Within DFT-r2SCAN, BaSrZn2 (space group P4/mmm) is found to have an energy above hull of 50 meV/atom, a cohesive energy of 1.85 eV/atom, a states at Fermi level of 0.66 per eV per atom, an unenhanced Sommerfeld coefficient of 6.16 mJ/(mol K²) and a density of 4.69 g/cm³.
Within DFT-r2SCAN, K$_6$AgSn$_2$ (space group R$\bar{3}$m) is found to have an energy above hull of 13 meV/atom, a cohesive energy of 1.78 eV/atom, a states at Fermi level of 0.28 per eV per atom, an unenhanced Sommerfeld coefficient of 5.94 mJ/(mol K²), a density of 2.63 g/cm³ and a formation energy with spin-orbit coupling of -0.167 eV/atom.
Zr3CuO (space group Cmcm) was studied in DFT-r2SCAN, where its energy above hull equals 8 meV/atom, its cohesive energy equals 6.04 eV/atom, its states at Fermi level equals 0.74 per eV per atom, its unenhanced Sommerfeld coefficient equals 8.70 mJ/(mol K²) and its density equals 7.14 g/cm³.
LaNb6Sn6 (space group Immm) was studied in DFT-r2SCAN, where its energy above hull equals 0.0 meV/atom, its cohesive energy equals 5.13 eV/atom, its states at Fermi level equals 0.31 per eV per atom, its unenhanced Sommerfeld coefficient equals 9.5 mJ/(mol K²), its density equals 8.28 g/cm³ and its formation energy with spin-orbit coupling equals -0.356 eV/atom.
ZrNi$_4$B (space group P6/mmm) was studied in DFT-r2SCAN, where its energy above hull equals 31 meV/atom, its cohesive energy equals 5.52 eV/atom, its states at Fermi level equals 0.51 per eV per atom, its unenhanced Sommerfeld coefficient equals 7.20 mJ/(mol K²) and its density equals 8.13 g/cm³.
Ta$_2$MoTe$_6$ (space group C2/m) was studied in r2SCAN+rVV10, where its energy above hull equals 21 meV/atom, its cohesive energy equals 4.56 eV/atom, its states at Fermi level equals 0.27 per eV per atom, its unenhanced Sommerfeld coefficient equals 5.76 mJ/(mol K²), its density equals 8.36 g/cm³ and its formation energy with spin-orbit coupling equals -0.365 eV/atom.
Within DFT-r2SCAN, Y5Ni2Te (space group I4/mcm) is found to have an energy above hull of 22 meV/atom, a cohesive energy of 4.60 eV/atom, a states at Fermi level of 0.77 per eV per atom, an unenhanced Sommerfeld coefficient of 14.48 mJ/(mol K²), a density of 5.84 g/cm³ and a formation energy with spin-orbit coupling of -0.578 eV/atom.
Within DFT-r2SCAN, CaNi$_4$SbP$_2$ (space group P4/mmm) is found to have an energy above hull of 121 meV/atom, a cohesive energy of 4.34 eV/atom, a states at Fermi level of 0.65 per eV per atom, an unenhanced Sommerfeld coefficient of 12.32 mJ/(mol K²), a density of 6.41 g/cm³ and a formation energy with spin-orbit coupling of -0.589 eV/atom.
Within DFT-r2SCAN, MnCo2NiN (space group P4/mmm) is found to have an energy above hull of 135 meV/atom, a cohesive energy of 4.54 eV/atom, a states at Fermi level of 0.57 per eV per atom, an unenhanced Sommerfeld coefficient of 6.65 mJ/(mol K²) and a density of 7.68 g/cm³.
La3Ga2Si (space group Pnma) was studied in DFT-r2SCAN, where its energy above hull equals 80 meV/atom, its cohesive energy equals 4.36 eV/atom, its states at Fermi level equals 0.58 per eV per atom, its unenhanced Sommerfeld coefficient equals 8.28 mJ/(mol K²) and its density equals 5.78 g/cm³.
YFeRuSi$_2$ (space group I$\bar{4}$m2) was studied in DFT-r2SCAN, where its energy above hull equals 27 meV/atom, its cohesive energy equals 5.63 eV/atom, its states at Fermi level equals 0.49 per eV per atom, its unenhanced Sommerfeld coefficient equals 5.75 mJ/(mol K²) and its density equals 6.28 g/cm³.
Within DFT-r2SCAN, PuGa3 (space group R-3m) is found to have an energy above hull of 8 meV/atom, a cohesive energy of 3.41 eV/atom, a states at Fermi level of 0.58 per eV per atom, an unenhanced Sommerfeld coefficient of 5.44 mJ/(mol K²), a density of 9.69 g/cm³ and a formation energy with spin-orbit coupling of -0.468 eV/atom. Experimentally, it has a Sommerfeld coefficient of 100 mJ/(mol K²) (rhombohedral, in ferromagnetic state). Experimentally, PuGa3 (Ni3Sn type, P63/mmc) has a density of 9.48 g/cm³ (X-ray).
Within DFT-r2SCAN, Ag3In (space group P63/mmc) is found to have an energy above hull of 0.0 meV/atom, a cohesive energy of 2.81 eV/atom, a states at Fermi level of 0.31 per eV per atom, an unenhanced Sommerfeld coefficient of 2.92 mJ/(mol K²) and a density of 9.92 g/cm³.
Within DFT-r2SCAN, LiTb$_5$Sn$_3$ (space group P6$_3$/mcm) is found to have an energy above hull of 68 meV/atom, a states at Fermi level of 0.57 per eV per atom, an unenhanced Sommerfeld coefficient of 12.15 mJ/(mol K²), a density of 7.96 g/cm³, a net moment without 4f moments of 2.96 μB per formula unit and a formation energy with spin-orbit coupling of -0.692 eV/atom.
Within DFT-r2SCAN, Ca5Rh2Au (space group I4/mcm) is found to have an energy above hull of 0.0 meV/atom, a cohesive energy of 3.58 eV/atom, a states at Fermi level of 0.51 per eV per atom, an unenhanced Sommerfeld coefficient of 9.68 mJ/(mol K²), a density of 4.87 g/cm³ and a formation energy with spin-orbit coupling of -0.488 eV/atom.
Within DFT-r2SCAN, BiIn$_2$MoO$_8$ (space group Cmmm) is found to have an energy above hull of 104 meV/atom, a cohesive energy of 4.64 eV/atom, a states at Fermi level of 0.13 per eV per atom, an unenhanced Sommerfeld coefficient of 3.6 mJ/(mol K²), a density of 7.09 g/cm³ and a formation energy with spin-orbit coupling of -1.644 eV/atom.
Within DFT-r2SCAN, Ba$_2$NiCuN (space group P4/mmm) is found to have an energy above hull of 72 meV/atom, a cohesive energy of 3.78 eV/atom, a states at Fermi level of 0.45 per eV per atom, an unenhanced Sommerfeld coefficient of 5.25 mJ/(mol K²) and a density of 5.90 g/cm³.
Within r2SCAN+rVV10, LaInBi3 (space group P21/m) is found to have an energy above hull of 122 meV/atom, a cohesive energy of 3.33 eV/atom, a states at Fermi level of 0.32 per eV per atom, an unenhanced Sommerfeld coefficient of 3.70 mJ/(mol K²), a density of 9.06 g/cm³ and a formation energy with spin-orbit coupling of -0.426 eV/atom.
Within DFT-r2SCAN, MnCo$_2$ZnN (space group P4/mmm) is found to have an energy above hull of 87 meV/atom, a cohesive energy of 3.96 eV/atom, a states at Fermi level of 0.53 per eV per atom, an unenhanced Sommerfeld coefficient of 6.20 mJ/(mol K²) and a density of 7.68 g/cm³.
Within DFT-r2SCAN, Sc$_3$AgAu (space group Cmcm) is found to have an energy above hull of 80 meV/atom, a cohesive energy of 4.13 eV/atom, a states at Fermi level of 0.73 per eV per atom, an unenhanced Sommerfeld coefficient of 8.60 mJ/(mol K²), a density of 7.06 g/cm³ and a formation energy with spin-orbit coupling of -0.473 eV/atom.
Within DFT-r2SCAN, Mg$_4$InSn$_4$ (space group I4/m) is found to have an energy above hull of 167 meV/atom, a cohesive energy of 2.48 eV/atom, a states at Fermi level of 0.45 per eV per atom, an unenhanced Sommerfeld coefficient of 9.63 mJ/(mol K²), a density of 5.24 g/cm³ and a formation energy with spin-orbit coupling of -0.007 eV/atom.
Within DFT-r2SCAN, Fe$_2$Pd$_8$Au (space group Immm) is found to have an energy above hull of 67 meV/atom, a cohesive energy of 4.22 eV/atom, a states at Fermi level of 0.46 per eV per atom, an unenhanced Sommerfeld coefficient of 12.1 mJ/(mol K²), a density of 11.48 g/cm³ and a formation energy with spin-orbit coupling of -0.083 eV/atom.
YMn2Se4 (space group Cmcm) was studied in DFT-r2SCAN, where its energy above hull equals 34 meV/atom, its cohesive energy equals 4.25 eV/atom, its states at Fermi level equals 0.29 per eV per atom, its unenhanced Sommerfeld coefficient equals 4.76 mJ/(mol K²) and its density equals 5.55 g/cm³.
Within DFT-r2SCAN, ScHfInAl (space group P4mm) is found to have an energy above hull of 96 meV/atom, a cohesive energy of 4.51 eV/atom, a states at Fermi level of 0.67 per eV per atom, an unenhanced Sommerfeld coefficient of 6.28 mJ/(mol K²), a density of 7.46 g/cm³ and a formation energy with spin-orbit coupling of -0.420 eV/atom.
Within DFT-r2SCAN, Mn2PtSb6 (space group P-31m) is found to have an energy above hull of 137 meV/atom, a cohesive energy of 3.19 eV/atom, a states at Fermi level of 0.33 per eV per atom, an unenhanced Sommerfeld coefficient of 6.93 mJ/(mol K²), a density of 7.92 g/cm³ and a formation energy with spin-orbit coupling of -0.138 eV/atom.
Ti$_6$C$_2$O$_2$N (space group C2/m) was studied in DFT-r2SCAN, where its energy above hull equals 9 meV/atom, its cohesive energy equals 6.72 eV/atom, its states at Fermi level equals 0.47 per eV per atom, its unenhanced Sommerfeld coefficient equals 12.1 mJ/(mol K²) and its density equals 5.08 g/cm³.
Within DFT-r2SCAN, LaTiN2 (space group Pmmn) is found to have an energy above hull of 22 meV/atom, a cohesive energy of 6.26 eV/atom, a states at Fermi level of 0.39 per eV per atom, an unenhanced Sommerfeld coefficient of 3.64 mJ/(mol K²) and a density of 6.37 g/cm³.
Within r2SCAN+rVV10, CuInZrTe$_3$ (space group Pnma) is found to have an energy above hull of 62 meV/atom, a cohesive energy of 3.99 eV/atom, a states at Fermi level of 0.02 per eV per atom, an unenhanced Sommerfeld coefficient of 0.36 mJ/(mol K²), a density of 6.46 g/cm³ and a formation energy with spin-orbit coupling of -0.603 eV/atom.
Within DFT-r2SCAN, Pt$_2$InGe (space group Pbcm) is found to have an energy above hull of 1 meV/atom, a cohesive energy of 4.99 eV/atom, a states at Fermi level of 0.34 per eV per atom, an unenhanced Sommerfeld coefficient of 3.20 mJ/(mol K²), a density of 13.01 g/cm³ and a formation energy with spin-orbit coupling of -0.544 eV/atom.
Within DFT-r2SCAN, CrPd$_{12}$Te$_3$ (space group P4/mmm) is found to have an energy above hull of 89 meV/atom, a cohesive energy of 3.88 eV/atom, a states at Fermi level of 0.88 per eV per atom, an unenhanced Sommerfeld coefficient of 33.3 mJ/(mol K²), a density of 10.93 g/cm³ and a formation energy with spin-orbit coupling of -0.151 eV/atom.
Within DFT-r2SCAN, VFe$_3$Co (space group P2$_1$/m) is found to have an energy above hull of 35 meV/atom, a cohesive energy of 4.81 eV/atom, a states at Fermi level of 0.48 per eV per atom, an unenhanced Sommerfeld coefficient of 5.65 mJ/(mol K²) and a density of 7.74 g/cm³.
Sr2Pd4CuGa3 (space group P-4m2) was studied in DFT-r2SCAN, where its energy above hull equals 46 meV/atom, its cohesive energy equals 3.90 eV/atom, its states at Fermi level equals 0.48 per eV per atom, its unenhanced Sommerfeld coefficient equals 11.4 mJ/(mol K²) and its density equals 7.42 g/cm³.